First-principles data

1. B1 cadmium sulphide: r2SCAN+rVV10 mean surface energy of the equilibrium shape 0.58 J/m², share of the equilibrium shape on its main form of face 78 %, flatness of the equilibrium shape 1, elongation of the equilibrium shape 1, formation energy of a 5 nm particle -0.647 eV per atom
2. scandium(III) sulfide [Fddd]: r2SCAN mean surface energy of the equilibrium shape 0.57 J/m², share of the equilibrium shape on its main form of face 51 %, flatness of the equilibrium shape 1.12, elongation of the equilibrium shape 1.06, sphericity of the equilibrium shape 0.83, formation energy of a 5 nm particle -2.089 eV per atom